Calculated properties

According to r²SCAN+SOC, MgHg2Te3 (space group Cmc21) (remark: The undoped crystal's own electrons and holes change the coefficient by 10 μV/K or more up to 10¹⁸ per cm³ at 600 K and up to 10¹⁹ at 900 K, and the second set's often at heavier doping and lower temperature too. Those values, of which some even have their sign reversed, hang on the gap, and on giving electrons and holes the same relaxation time. r2SCAN usually makes a gap too narrow. HSE06 gives these bands a gap of 0.83 eV) has an intrinsic σ/τ along the a axis at room temperature of 3.1e-05 ×10¹⁸ per Ω m s, an intrinsic σ/τ along the a axis at 600 K of 0.016 ×10¹⁸ per Ω m s, an intrinsic σ/τ along the a axis at 900 K of 0.16 ×10¹⁸ per Ω m s, an undoped electrical conductivity over relaxation time along the b axis at room temperature of 3.2e-05 ×10¹⁸ per Ω m s, an undoped electrical conductivity over relaxation time along the b axis at 600 K of 0.016 ×10¹⁸ per Ω m s and an undoped electrical conductivity over relaxation time along the b axis at 900 K of 0.16 ×10¹⁸ per Ω m s.

At the HSE level, BaCaBiF (space group P4/nmm) shows a heat of formation of -2.1 eV atom⁻¹.

At the r²SCAN level, Zr6CoSn2 (space group P-62m) shows a theoretical Eg^SOC of 0.00 eV.

According to HSEsol, CuNi5Zn2 (space group I4/mmm) (on the lattice of CuNi5Al2) has a theoretical Eg of 0.0 eV.

According to r²SCAN, β-YF3-type YbF3 (at 300 K) has a κL along a of 5.1 W/m-K, a lattice thermal conductivity along [010] of 4.6 W/m-K and a lattice thermal conductivity along the c axis of 3.0 W/m-K.

At the BEEF-vdW level, MnGa2O4 (space group C2/m) (remark: not the ground state) shows a theoretical Eg of 0.8 eV.

At the PBEsol+SOC level, YPt2B2C (space group I4/mmm) shows an unscreened plasma energy ħω_pl of 4.8 eV, an rms electron speed at EF of 0.49 ×10⁶ m/s, a ħω_ln of 18 meV, a root-mean-square phonon energy ħω_2 weighted by electron–phonon coupling of 36 meV, a λ⟨ω²⟩ of 1600 meV² and a phonon energy ħω where cumulative λ(ω) reaches λ/2 of 13 meV.

According to rVV10, a sheet of Hf2TiSe4Te2 (space group C2/m) (1 layer) has a cleavage energy of 0.4 J m⁻².

According to r²SCAN, ZrPSe (space group Immm) has an atomic volume of 19 Å³/atom.

At the r²SCAN+rVV10 level, Ge2WO7 (space group P21) shows a density ρ of 7.21 g/cm³, an energy above the convex hull of competing phases of 35 meV atom⁻¹ and an energy of cohesion of 5.69 eV atom⁻¹.

At the r²SCAN level, Mg3In6Sn2 (space group P1) shows a DOS at EF of 0.42 per eV per atom.

According to r²SCAN, C(i) in Ba2Y2O5 (space group C2/m) (remark: with one O atom pushed out of its site) has an E_bind (single C interstitial) of -4.24 eV and a ΔV on adding one C atom of 12.6 Å³.

At the r²SCAN+U shifted to the HSE06 gap level, Mg2Cr3O8 (space group P63mc) shows a theoretical absorption threshold measured from the band-gap energy of 0.09 eV, a photon energy at which the direct absorption coefficient reaches 10 μm⁻¹ of 2.34 eV, a direct absorption coefficient at 589 nm of 0.00 per μm and an ideal solar cell efficiency for a 0.5 μm thick absorber with direct absorption only of 18.5 %.

At the r²SCAN+U level, columbite-type NiV2O6 shows a F_vib(50 K) of 76 meV atom⁻¹, a F_vib(100 K) of 75 meV atom⁻¹, a F_vib(200 K) of 69 meV atom⁻¹, a F_vib(298 K) of 56 meV atom⁻¹, a F_vib(600 K) of -17 meV atom⁻¹ and a F_vib(1000 K) of -168 meV atom⁻¹.

According to r²SCAN+rVV10, 1T-HfTe2 (space group P-3m1) has a volume-normalised absorption cross-section of a small spherical particle in water over 400–700 nm of 19 μm²/μm³ and a volume-normalised absorption cross-section of a small spherical particle in water over 700–1350 nm of 3.0 μm²/μm³.

At the r²SCAN level, Ca2NiIr3Si4 (space group P-4m2) shows a plasma frequency of 4.04 eV, a root-mean-square Fermi velocity of 4.04 ×10⁵ m/s, a product of electrical resistivity ρ and carrier mean free path λ of 13.4 ×10⁻¹⁶ Ω m², a minimum unscreened plasma frequency of 2.31 eV, a maximum plasma frequency of 4.67 eV and a figure of merit ρλ along the optimal transport axis of 10.3 ×10⁻¹⁶ Ω m².